DFT results

Ag-substituted Cu5Zn8 (4 of 10 Cu sites) / r²SCAN / reaction volume change ΔV/V_0 (elements → compound) -2.45 % / heat of formation -0.0848 eV/atom / formation energy relative to competing phases 0.0041 eV/atom
SrMgRh2Ge2 (P-3m1) / PBEsol+DMFT / linear specific heat coefficient γ 7.284 mJ/(mol K²)
Ag2SbTe (Amm2) / r²SCAN / E_hull 139 meV atom⁻¹ / crystal binding energy relative to isolated atoms 2.58 eV per atom / DOS at the Fermi level 0.34 per eV per atom / bare electronic specific heat coefficient γ 3.20 mJ/(mol K²) / density ρ 8.05 g/cm³ / formation energy with SOC 0.063 eV per atom
SrZn(OH)4·H2O (P-1) / r²SCAN / vibrational entropy at 50 K 20 J/(mol K) / vibrational entropy at 100 K 61 J/(mol K) / vibrational entropy at 200 K 140 J/(mol K) / vibrational entropy at 298 K 208 J/(mol K) / vibrational entropy at 600 K 359 J/(mol K) / vibrational entropy at 1000 K 489 J/(mol K)
antiperovskite Mg3NSb / GGA-PBEsol / wavenumber of the lowest-lying optical phonon at the Brillouin zone centre (negative if imaginary) 153.8 1/cm / orientation-averaged linear thermal expansion coefficient α_L(300 K) 13.66 ppm/°C / Grüneisen coefficient at a temperature of 300 K 1.559 / isobaric heat capacity at 300 K 110.40 J/(mol K) / entropy (298.15 K) 124.90 J/(mol K)
PaHICl (R3m) / r2SCAN+rVV10 / E_hull 11 meV atom⁻¹ / crystal binding energy relative to isolated atoms 4.26 eV per atom / DOS at the Fermi level 0.05 per eV per atom / bare electronic specific heat coefficient γ 0.52 mJ/(mol K²) / density ρ 6.81 g/cm³ / formation energy with SOC -1.249 eV per atom
epsilon-hafnium dihydride (HfH2) (I4/mmm) / GGA-PBEsol / orientation-averaged linear thermal expansion coefficient α_L(300 K) 5.556 ppm/°C / Grüneisen coefficient at a temperature of 300 K 1.351 / isobaric heat capacity at 300 K 29.463 J/(mol K) / entropy (298.15 K) 40.50 J/(mol K)
ordered Zr0.5Ti0.5Fe (P4/mmm) / PBEsol+DMFT / linear specific heat coefficient γ 2.986 mJ/(mol K²)
Cs2HgSnTe4 (I-42m) / PET-OMAD-S (machine-learned potential) / entropy (298.15 K) 421.60 J/(mol K)
YRu2RhC (P4/mmm) / r²SCAN / E_hull 40 meV atom⁻¹ / crystal binding energy relative to isolated atoms 6.28 eV per atom / DOS at the Fermi level 0.44 per eV per atom / bare electronic specific heat coefficient γ 5.15 mJ/(mol K²) / density ρ 9.51 g/cm³
Bi-substituted AgZn (1 of 10 Zn sites) / r²SCAN (remark: it fails the test of stability) / reaction volume change ΔV/V_0 (elements → compound) -2.31 % / heat of formation 0.0276 eV/atom / formation energy relative to competing phases 0.055 eV/atom
Cu5Sn4 co-doped with Pd (2 of 15 Cu sites) and Pb (6 of 12 Sn sites) / r²SCAN (remark: it fails the test of stability) / reaction volume change ΔV/V_0 (elements → compound) -5.38 % / heat of formation -0.0252 eV/atom / formation energy relative to competing phases 0.0757 eV/atom
osmium monosilicide (OsSi) (Pm-3m) / a learned potential, harmonic, on a structure that the potential relaxed and DFT didn't / ω_upper/ω_lower of the lowest phonon gap (MLIP, 1 if none) 1.11 / zero-point energy from a machine-learned potential 44.3 meV atom⁻¹ / vibrational entropy at 298 K from a machine-learning potential 51.0 J/(mol K)
LaRuNi (Imma) / PBEsol+DMFT / linear specific heat coefficient γ 8.538 mJ/(mol K²)
Mg12In6Al (R-3) / r²SCAN / E_hull 102 meV atom⁻¹ / crystal binding energy relative to isolated atoms 2.05 eV per atom / DOS at the Fermi level 0.37 per eV per atom / bare electronic specific heat coefficient γ 16.5 mJ/(mol K²) / density ρ 3.75 g/cm³
Ga2TeSe2 (I41md) / r2SCAN+rVV10 / heat capacity at 50 K and constant volume 47.0 J/(mol K) / heat capacity at 100 K and constant volume 84.0 J/(mol K) / heat capacity at 200 K and constant volume 111.0 J/(mol K) / heat capacity at 298 K and constant volume 118.0 J/(mol K) / heat capacity at 600 K and constant volume 123.0 J/(mol K) / heat capacity at 1000 K and constant volume 124.0 J/(mol K)